DFT results

PdAlGe2Ir2Te3 in P21/c, (100)-oriented surface | the study of adsorption in HSE06+D4 (starting from r²SCAN+rVV10's structures) | E_ads of CO (HSE06+D4): -0.77 eV